Formula, Space group, System, Method, Thermoelectric power at 300 K and a carrier density of 1e+18 cm⁻³ [μV K⁻¹], Thermoelectric power at 300 K and a carrier density of 1e+19 cm⁻³ [μV K⁻¹], Thermoelectric power at 300 K and a carrier density of 1e+20 cm⁻³ [μV K⁻¹], Thermoelectric power at 300 K and a carrier density of 1e+21 cm⁻³ [μV K⁻¹]
InNbO4, C2/m, mobile electrons, HSE06 with spin–orbit coupling, -710, -512, -315, -127